tetragonal AsCaNi4P2 in P4/mmm; r²SCAN; unscreened Drude ħω_p: 4.57 eV; smallest principal Drude plasma energy ħω_p: 3.82 eV; lowest bulk plasmon energy: 19.23 eV; plasmonic figure of merit −ε′/ε″ at 633 nm: 0.01; total solar absorptance of an opaque surface: 45 %; T_lum (film thickness 10 nm): 39 %